Calculated properties

crystal & symmetry & system & theory & calculated E_gap [eV] \\
\hline
C1 Ge13 & I-4m2 & biaxially strained by +1% in the (001) plane & AM05 & 0.00 \\
Na2LiCe3S6 & C2/m & - & HSE06 & 2.84 \\
Mg1 Te6 Zn5 & P3m1 & - & HSE06 & 2.25 \\
C4H6 & C2/m & - & r²SCAN & 5.24 \\
LaTeO3F & P-1 & - & HSE06 & 5.08 \\
wolframite-type ScTaO4 & P2/c & [010] axis strained uniaxially by -1.2% & TM & 4.24 \\
C9H12N8 & P-1 & - & HSE06 & 4.00 \\
Ba2 La2 O13 Si4 & P-1 & - & HSE06 & 6.91 \\
Ca1 Cd1 F6 Rb2 & P4/mbm & - & DD-r2SCANH with spin-orbit coupling & 9.45 \\
Hf1 Sc5 & Amm2 & - & r²SCAN & 0.00 \\
C3 N6 Y2 & R-3c & - & HSE06 & 5.22 \\
CsHgBeF6 & C2 & - & HSE06 & 1.99 \\